Calculated properties

Compound; Symmetry; Theory; Result
NbW2; I4/mmm, #139; r2SCAN; cell volume V (Z = 2) 99.06 Å³
NbW3Se8; P-6m2, #187; PBE+D3(BJ); "unit cell volume (12 atoms) 241.7 Å³; volume per atom 20.14 Å³"
CsNaLi4AsP; Pmm2, #25; PET-MAD-S 1.6+D3(BJ) (machine-learned potential); "unit-cell volume 178.5 Å³; number of atoms in the cell 8; volume per atom 22.31 Å³"
Sb2Se2Te; R-3m, #166; LDA; "conventional cell volume (hexagonal axes) 406.9 Å³; number of atoms in the cell 15"
CeCuPO; R-3m; PBEsol; conventional cell volume (hexagonal axes, Z = 6) 373.7 Å³
Sc2TeSe2; Immm; r2SCAN+rVV10; cell volume V (Z = 2) 266.6 Å³
CuSn; P6/mmm; r2SCAN; unit cell volume (Z = 3) 114.7 Å³
PbSnTi2O6; P4/mmm, #123; SevenNet-0 (machine-learned potential); "unit cell volume 124.3 Å³; number of atoms in the cell 10"
rock-salt hafnium carbide; Fm-3m, #225; BEEF-vdW; cell volume (Z = 4) 100.8 Å³
PdNiSi; P4/nmm, #129; LDA; "unit cell volume 73.03 Å³; number of formula units Z 2"
HfTiS6; Pm; r2SCAN+rVV10; "conventional cell volume (8 atoms) 156.1 Å³; volume per atom 19.51 Å³"
Ag3HSe2O8; P-1, #2; r2SCAN; unit-cell volume (14 atoms) 188.0 Å³
NiPd4CuGa2; P4/mmm, #123; r2SCAN; unit cell volume (Z = 1) 108.7 Å³
ilmenite (iron(II) titanate); -; revTPSS; cell volume (hexagonal axes, 30 atoms) 309.0 Å³
Li3YAs2; P-3m1; PBEsol; "unit-cell volume (6 atoms) 101.8 Å³; volume per atom 16.96 Å³"
Au5SiP; P4/mmm; PBEsol; cell volume V (Z = 1) 120.9 Å³
InAlGa2As4; Cm, #8; MACE-MPA-0 (machine-learned potential); "volume of the conventional unit cell 402.5 Å³; number of formula units Z 2"
La2PtTe; P63/mmc, #194; r2SCAN+rVV10; "unit cell volume 247.1 Å³; number of atoms in the cell 8"
MgV2O5; Cmcm, #63; r2SCAN+rVV10; conventional cell volume (Z = 4) 398.7 Å³
PbNdV2O5; P4/mmm, #123; PBEsol; "unit cell volume 107.1 Å³; number of atoms in the cell 9; volume per atom 11.90 Å³"
ThRuC2; Amm2; r2SCANh; "volume of the unit cell 115.0 Å³; number of formula units Z 2"
quadruple perovskite BiCu3Mn4O12; -; r2SCAN; "unit cell volume 385.2 Å³; number of formula units Z 2; volume per atom 9.630 Å³"
HgAg4; Immm, #71; r2SCAN; "unit-cell volume 181.6 Å³; number of atoms in the cell 10; volume per atom 18.16 Å³"
Nb3Cr2; I4/mmm, #139; r2SCAN; "cell volume V (10 atoms) 153.1 Å³; volume per atom 15.31 Å³"
In4As3P; P-43m; PBEsol; "unit cell volume 220.0 Å³; number of formula units Z 1"
Ni3AlTe4; I-42m, #121; PET-OMat-S (machine-learned potential); "unit-cell volume 397.8 Å³; number of formula units Z 2"
lead(II) oxide; Cmce, #64; rev-vdW-DF2; "volume of the conventional unit cell 358.7 Å³; number of atoms in the cell 16"
Al2GaN3; Pm, #6; PBEsol; "unit cell volume 129.3 Å³; number of atoms in the cell 12; volume per atom 10.77 Å³"
BiSb2I2; C2/m, #12; r2SCAN+rVV10; "unit cell volume 768.8 Å³; number of atoms in the cell 20"
SnGe2SeTe2; Cm; PBE; "unit cell volume 336.5 Å³; number of formula units Z 2"
H3PO2; P21212, #18; PBE; unit cell volume (12 atoms) 148.4 Å³
mariinskite (beryllium chromite); -; r2SCAN+U; "unit cell volume 253.7 Å³; number of formula units Z 4"